First-principles data

CrB-type vanadium monoboride was studied in r²SCAN + SOC (remark: The undoped crystal's own electrons and holes change the coefficient by 10 μV/K or more up to 10²¹ per cm³ at 300 K, up to 10²¹ at 600 K and up to 10²¹ at 900 K, and the second set's often at heavier doping and lower temperature too. Those values, of which some even have their sign reversed, hang on the overlap, and on giving electrons and holes the same relaxation time. r2SCAN can close a real gap. HSE06 gives these bands no gap), where its undoped Seebeck coefficient (a, 300 K) equals -14 μV/K, its undoped Seebeck coefficient (a, 600 K) equals -24 μV/K, its undoped Seebeck coefficient (a, 900 K) equals -29 μV/K, its undoped Seebeck coefficient (b, 300 K) equals -25 μV/K, its undoped Seebeck coefficient (b, 600 K) equals -42 μV/K and its undoped Seebeck coefficient (b, 900 K) equals -52 μV/K.
A dilute Mn impurity in hexagonal WCo$_{3}$ [#187] was studied in r²SCAN (remark: it replaces W; Another defect let the crystal relax to a form that is 4 meV per atom lower, so the crystal may be unstable, though in a metal so small a gain may come from the sampling of k-points), where its heat of solution at saturation equals -0.45 eV, its change of volume equals -4.3 Å³ per solute atom and its solute moment equals 2.8 μB.
Measurements on BeI2 (phase not stated) find a formation enthalpy of -192.5 kJ/mol, or -0.665 eV/atom (298.15 K). Within r²SCAN+rVV10, corrected for spin-orbit coupling, tetragonal beryllium iodide (BeI$_{2}$) [#142] is found to have a formation energy of -0.6 eV/atom.
Within r²SCAN, orthorhombic Cu$_{3}$NbTe$_{2}$S$_{2}$ [#35] is found to have a vibrational free energy (50 K) of 31 meV/atom, a vibrational free energy (100 K) of 27 meV/atom, a vibrational free energy (200 K) of 6 meV/atom, a vibrational free energy (298 K) of -25 meV/atom, a vibrational free energy (600 K) of -163 meV/atom and a vibrational free energy (1000 K) of -405 meV/atom.
orthorhombic HfTa$_{3}$Co$_{2}$ [#42] was studied in r²SCAN, where its reflectance (450 nm) equals 56 %, its reflectance (550 nm) equals 58 %, its reflectance (633 nm) equals 61 % and its reflectance (650 nm) equals 61 %.
Within r²SCAN, Mg4Ir2GaSi [P-6m2] is found to have a mean interband ε2 from 800 to 2500 nm of 11.
Within r²SCAN+rVV10, monoclinic C$_{6}$H$_{7}$Br$_{2}$NO [#14] is found to have a hole mass (along c) of 3.1 m_e and a hole mass (along b) of 4.7 m_e.
Within r²SCAN, orthorhombic Sc$_{3}$IrGaAl$_{2}$Ge$_{2}$ [#38] is found to have an interband ε2 (3 eV) of 19 and an interband ε2 (5 eV) of 9.9.